DFT results

With r²SCAN, we obtain for the (100) surface plane of chromium monogermanide (CrGe) (space group P2₁3) (Cr-terminated, with Ge beneath) an outward relaxation of surface Cr atoms relative to the slab center of -0.23 Å.
Calculations on the (010) Ba₂FeSbS₅ surface (space group Pnma) (Ba-terminated, with S beneath) with r2SCAN+rVV10 yield an outward relaxation of surface Ba atoms relative to the slab center of -0.36 Å.
With r²SCAN, we obtain for the (100) Fe₃AlSi₂ surface (space group P4/mmm) (terminated by a half-occupied layer of AlSi₂, with 3 Fe beneath) an outward relaxation of surface Al atoms relative to the slab center of -0.13 Å and an outward relaxation of surface Si atoms relative to the slab center of -0.26 Å.
Calculations on the (111) surface of Fe2VSn (space group Fm-3m) (ending in half a plane of Sn over Fe) with r²SCAN yield an outward relaxation of surface Sn atoms relative to the slab center of -0.04 Å.
Calculations on the (001) LaY₃S₆ surface (space group P2₁/m) (S-terminated, with YS beneath) with r²SCAN yield an outward relaxation of surface S atoms relative to the slab center of 0.10 Å.
With r²SCAN, we obtain for the (001) Ba₂IrO₄ surface (space group I4₁/acd) (O-terminated, with Ba beneath) an outward relaxation of surface O atoms relative to the slab center of 0.01 Å.
With r2SCAN+rVV10, we obtain for the (001) RbInS₂ surface (space group C2/c) (S-terminated, with Rb beneath) an outward relaxation of surface S atoms relative to the slab center of 0.03 Å.
With r²SCAN, we obtain for the (001) surface plane of zirconium monosulfide (ZrS) (space group P4/nmm) (S-terminated, with Zr beneath) an outward relaxation of surface S atoms relative to the slab center of 0.04 Å.